Computed values

CuAu4Zn2Sn (R-3m) by r²SCAN -> E<sub>hull</sub> 75 meV atom⁻¹, cohesive energy (E<sub>coh</sub>) 3.07 eV/atom, D(E<sub>F</sub>) 0.29 per eV per atom, unrenormalised electronic heat capacity coefficient 5.44 mJ/(mol K²), mass density 13.22 g/cc, spin-orbit-corrected formation energy per atom -0.095 eV/atom
scheelite-type ScVO4 (I41/a) by GGA-PBEsol -> mean linear expansion coefficient α at 300 K 6.712 ×10⁻⁶ K⁻¹, average Grüneisen parameter at 300 K 1.158, constant-pressure heat capacity at 300 K 111.00 J/(mol K), S at 298.15 K 102.96 J/(mol K); vs measured: ScVO4 (zircon, I41/amd): linear thermal expansion coefficient 3.9 10⁻⁶/K (along a, 293 to 1473 K, high-temperature XRD)
Ca2RhGa3 (R-3m) by r²SCAN -> E<sub>hull</sub> 64 meV atom⁻¹, cohesive energy (E<sub>coh</sub>) 3.64 eV/atom, D(E<sub>F</sub>) 0.40 per eV per atom, unrenormalised electronic heat capacity coefficient 5.64 mJ/(mol K²), mass density 5.74 g/cc
tetragonal La<sub>2</sub>Rh<sub>4</sub>Ge<sub>3</sub>Si (P-4m2, #115) by r²SCAN -> E<sub>hull</sub> 38 meV atom⁻¹, cohesive energy (E<sub>coh</sub>) 5.57 eV/atom, D(E<sub>F</sub>) 0.61 per eV per atom, unrenormalised electronic heat capacity coefficient 14.4 mJ/(mol K²), mass density 8.46 g/cc
MgIn2P2 (P63/mmc) by r²SCAN -> constant-volume heat capacity at 50 K 37.5 J/(mol K), constant-volume heat capacity at 100 K 76.5 J/(mol K), constant-volume heat capacity at 200 K 107.5 J/(mol K), constant-volume heat capacity at 298 K 116.5 J/(mol K), constant-volume heat capacity at 600 K 122.5 J/(mol K), constant-volume heat capacity at 1000 K 124.0 J/(mol K)
monoclinic lithium hexatitanate (Li<sub>2</sub>Ti<sub>6</sub>O<sub>13</sub>) (C2/m, #12) by r²SCAN -> vib. entropy (100 K) 67 J/(mol K), vib. entropy (200 K) 214 J/(mol K), vib. entropy (298 K) 351 J/(mol K), vib. entropy (600 K) 657 J/(mol K), vib. entropy (1000 K) 909 J/(mol K)
monoclinic Y<sub>3</sub>Cu<sub>4</sub>Al<sub>7</sub> (C2/m, #12) by r²SCAN -> E<sub>hull</sub> 73 meV atom⁻¹, cohesive energy (E<sub>coh</sub>) 4.23 eV/atom, D(E<sub>F</sub>) 0.36 per eV per atom, unrenormalised electronic heat capacity coefficient 12.0 mJ/(mol K²), mass density 4.79 g/cc
trigonal PbAg<sub>2</sub>Se<sub>2</sub> (P-3m1, #164) by PET-OMAD-S (machine-learned potential) -> min. optical phonon freq. at Γ (imag. as negative) 54.74 1/cm, mean linear expansion coefficient α at 300 K 22.60 ×10⁻⁶ K⁻¹, linear thermal expansion coefficient perpendicular to the c axis at 300 K 29.45 ×10⁻⁶ K⁻¹, c-axis coefficient of thermal expansion (CTE) at 300 K 8.883 ×10⁻⁶ K⁻¹, average Grüneisen parameter at 300 K 2.281, constant-pressure heat capacity at 300 K 128.25 J/(mol K)
monoclinic Ir<sub>2</sub>Al<sub>9</sub> (P2<sub>1</sub>/c, #14) by r²SCAN -> E<sub>hull</sub> 0.0 meV atom⁻¹, cohesive energy (E<sub>coh</sub>) 4.78 eV/atom, D(E<sub>F</sub>) 0.20 per eV per atom, unrenormalised electronic heat capacity coefficient 5.3 mJ/(mol K²), mass density 5.87 g/cc, spin-orbit-corrected formation energy per atom -0.542 eV/atom
tetragonal ScNbSi (P4/nmm, #129) by r2SCAN+DMFT at 600 K with a fixed double counting -> smaller of the magnetic-ion shares of the valence and conduction band edge states in DMFT, taken as 0 when no gap exists or a wide band sets it 0.00 %, electronic heat capacity coefficient by DMFT 8.55 mJ/(mol K²)
CuAgAuZn (I-4m2) by r²SCAN -> E<sub>hull</sub> 39 meV atom⁻¹, cohesive energy (E<sub>coh</sub>) 3.00 eV/atom, D(E<sub>F</sub>) 0.27 per eV per atom, unrenormalised electronic heat capacity coefficient 2.52 mJ/(mol K²), mass density 12.04 g/cc, spin-orbit-corrected formation energy per atom -0.095 eV/atom
hexagonal La<sub>2</sub>PdAgGe<sub>2</sub> (P-6m2, #187) by r²SCAN -> E<sub>hull</sub> 17 meV atom⁻¹, cohesive energy (E<sub>coh</sub>) 4.62 eV/atom, D(E<sub>F</sub>) 0.39 per eV per atom, unrenormalised electronic heat capacity coefficient 5.52 mJ/(mol K²), mass density 7.42 g/cc
triclinic Ca(PF<sub>6</sub>)F (P-1, #2) by r²SCAN -> vib. entropy (50 K) 17.1 J/(mol K), vib. entropy (100 K) 52.2 J/(mol K), vib. entropy (200 K) 120.6 J/(mol K), vib. entropy (298 K) 179.1 J/(mol K), vib. entropy (600 K) 310.5 J/(mol K), vib. entropy (1000 K) 418.5 J/(mol K)
rhombohedral NiGeF<sub>6</sub> (R-3, #148) by r2SCAN+U, quasi-harmonic to first order, at constant pressure, with the electrons' part, if any -> r2SCAN+U isobaric heat capacity at 300 K 161.6 J/(mol K)
rhombohedral LaHf<sub>4</sub>Se<sub>8</sub> (R-3m, #166) by r2SCAN+rVV10 -> E<sub>hull</sub> 27 meV atom⁻¹, cohesive energy (E<sub>coh</sub>) 5.69 eV/atom, D(E<sub>F</sub>) 0.31 per eV per atom, unrenormalised electronic heat capacity coefficient 9.4 mJ/(mol K²), mass density 7.27 g/cc, spin-orbit-corrected formation energy per atom -1.638 eV/atom
K2LaO6Ru (Fm-3m) by PBEsol+DMFT -> γ 18.64 mJ/(mol K²)
NbB2 (I41/amd) by PBEsol+DMFT -> γ 2.484 mJ/(mol K²); vs measured: NbB2 (P6/mmm): Sommerfeld coefficient 2.331 mJ/(mol K²)
tetragonal ZrNbMn<sub>2</sub> (I4/mmm, #139) by r²SCAN -> E<sub>hull</sub> 127 meV atom⁻¹, cohesive energy (E<sub>coh</sub>) 4.65 eV/atom, D(E<sub>F</sub>) 0.49 per eV per atom, unrenormalised electronic heat capacity coefficient 4.60 mJ/(mol K²), mass density 7.03 g/cc
rhombohedral SrCa<sub>2</sub>Ag<sub>9</sub> (R-3m, #166) by r²SCAN -> E<sub>hull</sub> 6 meV atom⁻¹, cohesive energy (E<sub>coh</sub>) 2.88 eV/atom, D(E<sub>F</sub>) 0.32 per eV per atom, unrenormalised electronic heat capacity coefficient 8.9 mJ/(mol K²), mass density 7.25 g/cc
rhombohedral Sr<sub>4</sub>SnO<sub>6</sub> (R-3c, #167) by r²SCAN -> vib. entropy (50 K) 21 J/(mol K), vib. entropy (100 K) 77 J/(mol K), vib. entropy (200 K) 188 J/(mol K), vib. entropy (298 K) 275 J/(mol K), vib. entropy (600 K) 451 J/(mol K), vib. entropy (1000 K) 587 J/(mol K)
Hf2NbSb (P4/mmm) by PBEsol+DMFT -> γ 5.948 mJ/(mol K²)
tetragonal Nb<sub>2</sub>MoRu (P4/mmm, #123) by PBEsol+DMFT -> γ 4.088 mJ/(mol K²)
ZrMoN (P4/nmm) by r2SCAN, harmonic -> upper-to-lower edge frequency ratio of the lowest phonon band gap (r2SCAN, 1 if no gap) 1.4, r2SCAN ZPE 55.3 meV atom⁻¹, entropy of lattice vibrations at 298 K at the r2SCAN level 64.8 J/(mol K)
orthorhombic Fe<sub>3</sub>B<sub>2</sub> (Immm, #71) by PBEsol+DMFT -> γ 55.45 mJ/(mol K²)